Task: estimate the HSE06+BSE result for C4Cl3CoO4Si (R3, #146) (at 4.5 GPa).
Answer: energy of the lowest bright exciton 3.428 eV and refractive index at 589 nm with excitons 1.987